formula	space group	theory	remark	result
BaO₄Tc	I4₁/a	r2SCAN	-	site-averaged Tc spin moment (incl. induced contributions) 1 μ_B
Na2Co2TeO6	C2/m	r2SCAN+U	-	site-averaged Co spin moment (incl. induced contributions) 3 μ_B
CaRuO3	Pnma	r2SCAN	-	site-averaged Ru spin moment (incl. induced contributions) 1.99 μ_B
KScCrBr6	C2/c	r2SCAN+U+rVV10	-	site-averaged Cr spin moment (incl. induced contributions) 4 μ_B
CaF₅Mo	C2/c	r2SCAN+U	-	site-averaged Mo spin moment (incl. induced contributions) 3 μ_B
Na2PbNiF8	Cmmm	r2SCAN+U	-	site-averaged Ni spin moment (incl. induced contributions) 2 μ_B
CdCrF6	R-3	r2SCAN+U	-	site-averaged Cr spin moment (incl. induced contributions) 2 μ_B
crednerite (CuMnO₂)	-	r2SCAN	-	site-averaged Mn spin moment (incl. induced contributions) 3.93 μ_B
Mg2V3O8	P63mc	r2SCAN+U	-	site-averaged V spin moment (incl. induced contributions) 1 μ_B
Ba₃O₅Rh	P4/mbm	r2SCAN	-	site-averaged Rh spin moment (incl. induced contributions) 3 μ_B
MnO₈P₂Ti	P2₁/m	r2SCAN+U	-	site-averaged Mn spin moment (incl. induced contributions) 5 μ_B
F₈MnZn₃	Cm	r2SCAN+U	-	site-averaged Mn spin moment (incl. induced contributions) 5 μ_B
Co₂GaMo	P4/mmm	r2SCAN	The state that began with all its spins parallel has lost its moments, and lies 87 meV per spin above this order in r2SCAN, which is far less than parallel spins do in the model. So its spins don't follow the model, and none of these values can be relied on	site-averaged Co spin moment (incl. induced contributions) 1.13 μ_B
MnZrNbO6	P42nm	r2SCAN+U	-	site-averaged Mn spin moment (incl. induced contributions) 4 μ_B
AgBr₉Cs₃Mn₂	P3̄m1	r2SCAN	-	site-averaged Mn spin moment (incl. induced contributions) 4.49 μ_B
Ca2MgIr2	C2/c	r2SCAN	-	site-averaged Ir spin moment (incl. induced contributions) 0.24 μ_B
FeGe₂KO₆	C2/c	r2SCAN	-	site-averaged Fe spin moment (incl. induced contributions) 4.93 μ_B
O₈Os₂Rb	P1̄	r2SCAN	-	site-averaged Os spin moment (incl. induced contributions) 0.49 μ_B
CoGa₂Sr	Cmcm	r2SCAN	-	site-averaged Co spin moment (incl. induced contributions) 1.3 μ_B
FeGe₃Y	I4mm	r2SCAN	-	site-averaged Fe spin moment (incl. induced contributions) 0.62 μ_B
F₆Hg₃MoTe₂	C2/m	r2SCAN+U+rVV10	-	site-averaged Mo spin moment (incl. induced contributions) 2 μ_B
CoGaRhTa	F4̄3m	r2SCAN	-	site-averaged Co spin moment (incl. induced contributions) 1.99 μ_B
CrF₆Fr₂Tl	Fm3̄m	r2SCAN+U	-	site-averaged Cr spin moment (incl. induced contributions) 3 μ_B
BiCuEu	P6₃/mmc	r2SCAN+U	-	site-averaged Eu spin moment (incl. induced contributions) 6.99 μ_B
AlCu₂FeO₇Sr₂	Ima2	r2SCAN	-	site-averaged Cu spin moment (incl. induced contributions) 0.73 μ_B; site-averaged Fe spin moment (incl. induced contributions) 4.76 μ_B
BiCu₃FeO₁₂Sr₃Y₂	Amm2	r2SCAN	-	site-averaged Fe spin moment (incl. induced contributions) 4.61 μ_B